Computed values

Task: estimate the PET-OMat-S (machine-learned potential) result for Sc4Au4SnGe3 [P-43m].
Answer: unit cell volume 255.5 Å³, number of formula units Z 1 and volume per atom 21.29 Å³

Q: What does MACE-MPA-0 (machine-learned potential) give for Mg2Au3Ag4 [C2/m]?
A: The unit cell volume (Z = 2) is 323.2 Å³.

Task: estimate the PET-OMAD-S (machine-learned potential) result for AgCuHgGeTe4 [I-4].
Answer: unit cell volume (Z = 2) 475.8 Å³

Task: estimate the DFT-r2SCAN result for NbPd4Pt4 [I4/mmm].
Answer: unit cell volume (Z = 2) 274.9 Å³

Q: What does mBEEF give for HfRhPdZn [I-4m2]?
A: The unit cell volume is 121.3 Å³ and the number of atoms in the cell is 8.

Task: estimate the r2SCAN+U result for LiCr(CO3)2 [R-3].
Answer: unit cell volume (hexagonal axes, 30 atoms) 270.9 Å³

Task: estimate the DFT-r2SCAN result for CaRuCdH6 [F-43m].
Answer: unit cell volume (Z = 4) 341.6 Å³

Task: estimate the DFT-HSE06 result for AuInTe4 [C2/m].
Answer: unit cell volume (12 atoms) 371.4 Å³ and volume per atom 30.95 Å³